{"formula": "Rb2HgGeSe4", "sg": "I-42m, no. 121", "xc": "r²SCAN+SOC", "cell volume [Å³]": 481.6, "number of formula units Z": 2}
{"formula": "RhPtAl2", "sg": "Pmmm, no. 47", "xc": "optB88-vdW", "cell volume (Z = 1) [Å³]": 57.64, "volume per atom [Å³]": 14.41}
{"formula": "Mg2Mn3O8", "sg": "R-3m, no. 166", "xc": "hybrid DFT (HSE06)", "cell volume (hexagonal axes, 39 atoms) [Å³]": 392.0}
{"formula": "Hf3C2", "sg": "C2/m, no. 12", "xc": "PET-OMAD-S (machine-learned potential)", "cell volume [Å³]": 146.5, "number of atoms in the cell": 10, "volume per atom [Å³]": 14.65}
{"formula": "CsKNaP", "sg": "P-3m1, no. 164", "xc": "DFT (LDA)", "remark": "doubtful: it relaxed to a cell whose proportions differ from the given one's by over 8%", "cell volume [Å³]": 251.1, "number of formula units Z": 2}
{"formula": "InCdF3", "sg": "Pm-3m, no. 221", "xc": "vdW-DF-cx", "cell volume [Å³]": 85.20, "number of atoms in the cell": 5}
{"formula": "YSc2AlN4", "sg": "P2/m, no. 10", "xc": "DFT-PBEsol", "cell volume (8 atoms) [Å³]": 91.84, "volume per atom [Å³]": 11.48}
{"formula": "BaSrMn2O5", "sg": "Pbam, no. 55", "xc": "r²SCAN+U", "cell volume [Å³]": 481.7, "number of atoms in the cell": 36}
{"formula": "In3O4", "sg": "Fd-3m, no. 227", "xc": "DFT (r2SCAN)", "cell volume (56 atoms) [Å³]": 795.2}
{"formula": "VNbO4", "sg": "Cmmm", "xc": "DFT-PBE", "cell volume [Å³]": 133.9, "number of atoms in the cell": 12}
{"formula": "Ag2LuBiS4", "sg": "R-3m", "xc": "r²SCAN+rVV10", "cell volume (hexagonal axes, 24 atoms) [Å³]": 505.4}
{"formula": "TiVGeSi3", "sg": "C2, no. 5", "xc": "DFT-PBEsol", "cell volume [Å³]": 162.2, "number of formula units Z": 2, "volume per atom [Å³]": 13.52}
{"formula": "AlZn3", "sg": "R-3m, no. 166", "xc": "DFT (r2SCAN)", "cell volume (hexagonal axes, Z = 3) [Å³]": 178.4}
{"formula": "La2MnVO6", "sg": "P21/c", "xc": "DFT (r2SCAN)", "cell volume (20 atoms) [Å³]": 246.8}
{"formula": "ZrNiIrAl", "sg": "F-43m, no. 216", "xc": "DFT (r2SCAN)", "cell volume [Å³]": 241.9, "number of atoms in the cell": 16, "volume per atom [Å³]": 15.12}
{"formula": "PbAl2TiO6", "sg": "P4/mmm, no. 123", "xc": "MACE-MPA-0 (machine-learned potential)", "cell volume [Å³]": 103.9, "number of atoms in the cell": 10, "volume per atom [Å³]": 10.39}
{"formula": "ordered Ga0.625In0.375As", "sg": "P3m1, no. 156", "xc": "r²SCAN+rVV10", "cell volume (16 atoms) [Å³]": 393.2}
{"formula": "Nb2O5", "sg": "I4/mmm, no. 139", "xc": "DFT-PBE", "cell volume (Z = 2) [Å³]": 265.4}
{"formula": "Ca2TiO4", "sg": "P4122, no. 91", "xc": "DFT-PBEsol", "cell volume [Å³]": 374.7, "number of formula units Z": 4, "volume per atom [Å³]": 13.38}
{"formula": "alpha-GeS", "xc": "rev-vdW-DF2", "cell volume [Å³]": 166.5, "number of formula units Z": 4}
{"formula": "YNi2Zn3", "sg": "P6/mmm", "xc": "r²SCAN+rVV10", "cell volume [Å³]": 89.16, "number of atoms in the cell": 6}
{"formula": "Na7LiO4", "sg": "P-43m, no. 215", "xc": "DFT-PBE", "cell volume [Å³]": 166.3, "number of formula units Z": 1}
{"formula": "Cu2Zn3O4", "sg": "Pmc21, no. 26", "xc": "DFT (r2SCAN)", "cell volume (18 atoms) [Å³]": 215.6}
{"formula": "HgCd2AuO4", "sg": "C2/m", "xc": "DFT (r2SCAN)", "cell volume (Z = 2) [Å³]": 254.2, "volume per atom [Å³]": 15.89}
{"formula": "bcc Ag", "xc": "LAK", "cell volume [Å³]": 39.05, "number of atoms in the cell": 2, "volume per atom [Å³]": 19.53}
{"formula": "LaPb3", "sg": "Pm-3m, no. 221", "xc": "DFT-PBEsol", "cell volume (Z = 1) [Å³]": 116.2}
{"formula": "Ta5VAg2", "sg": "P-4m2, no. 115", "xc": "DFT (r2SCAN)", "cell volume (Z = 1) [Å³]": 138.6}
{"formula": "Pb4Cd2Se5Te", "sg": "P-3m1, no. 164", "xc": "hybrid DFT (HSE06)", "cell volume [Å³]": 335.7, "number of formula units Z": 1}
{"formula": "Mn2Au2O5", "sg": "P-3m1, no. 164", "xc": "r²SCAN+U", "cell volume [Å³]": 862.6, "number of formula units Z": 8, "volume per atom [Å³]": 11.98}
{"formula": "Ga23Sn6IrO48", "sg": "P1, no. 1", "xc": "r²SCANh", "cell volume (78 atoms) [Å³]": 899.3, "volume per atom [Å³]": 11.53}
{"formula": "Ta4VW", "sg": "Pmmm, no. 47", "xc": "PET-OMat-S (machine-learned potential)", "cell volume (Z = 2) [Å³]": 205.5}
{"formula": "Ta2W2Re", "sg": "I4mm", "xc": "DFT (r2SCAN)", "cell volume (10 atoms) [Å³]": 163.9}